First-principles data

## α-ThSi2-type lanthanum disilicide (I41/amd, tetragonal)
r²SCAN results
phonon energy below which half of the resistivity at 77 K lies: 14 meV

## SiTe2Y3 (Immm, orthorhombic)
r²SCAN results
phonon energy below which half of the resistivity at 77 K lies: 12 meV

## iron monosilicide (FeSi) (Pm-3m, cubic)
r²SCAN results
phonon energy below which half of the resistivity at 77 K lies: 13 meV

## zirconium silicon telluride (ZrSiTe) (P4/nmm, tetragonal)
r²SCAN results
phonon energy below which half of the resistivity at 77 K lies: 15 meV